{"compound": "PdHgS2", "space_group": "C2/c", "method": "HSE06", "calculated band-gap energy [eV]": 1.90}
{"compound": "CdSe", "space_group": "R3m", "system": "constrained to the CdS lattice", "method": "DD-RSH-CAM", "calculated band-gap energy [eV]": 2.27, "experimental value": "unstrained CdSe (P63mc): band gap 1.7 eV (bulk)"}
{"compound": "ordered Ga0.5Al0.5P0.5Sb0.5", "space_group": "P-4m2", "system": "under an applied pressure of 3 GPa", "method": "LDA+SOC", "remark": "doubtful: the gap is so narrow that the bands may be crossed or inverted", "calculated band-gap energy [eV]": 0.14}
{"compound": "NbBSe", "space_group": "R-3m", "system": "+1.5% strain along the [1-100] axis, no transverse cell relaxation", "method": "HISS+SOC", "calculated band-gap energy [eV]": 0.00}
{"compound": "BiB2AsO6", "space_group": "P1", "method": "DD-r²SCANH with spin-orbit coupling", "calculated band-gap energy [eV]": 5.18}
{"compound": "Fe2CrC", "space_group": "Pnma", "method": "HSE06", "calculated band-gap energy [eV]": 0.00}
{"compound": "Al5Rh4Ru", "space_group": "P4/mmm", "method": "HSE06", "calculated band-gap energy [eV]": 0.00}
{"compound": "ThHf2S6", "space_group": "P-31m", "method": "G0W0 with spin-orbit coupling", "calculated band-gap energy [eV]": 2.97}
{"compound": "Mg2Al2S5", "space_group": "P-3m1", "method": "HSE06", "calculated band-gap energy [eV]": 2.93}
{"compound": "Ca3Cu2O4F2", "space_group": "I4/mmm", "method": "HSE06", "calculated band-gap energy [eV]": 2.80}
{"compound": "Ti4N", "space_group": "Cmmm", "method": "r²SCAN", "calculated band-gap energy [eV]": 0.00}
{"compound": "ZnSeO3·H2O", "space_group": "P21/c", "method": "HSE06", "calculated band-gap energy [eV]": 5.90}